{"compound": "LiRaFeF6", "space_group": "P312", "method": "r2SCAN+U", "total magnetic moment [μB per formula unit]": 0.00}
{"compound": "RbAgPo", "space_group": "Pnma", "method": "r2SCAN+rVV10", "magnetic moment [μB/formula unit]": 0.00}
{"compound": "Co2Ag3Cu3", "space_group": "C2/m", "method": "HSE06 hybrid DFT", "remark": "another spin order may be lower", "magnetic moment per formula unit [μB]": 3.94}
{"compound": "Ti6Pd5Au", "space_group": "Cmmm", "method": "r2SCAN meta-GGA", "net moment [μB/formula unit]": 0.00}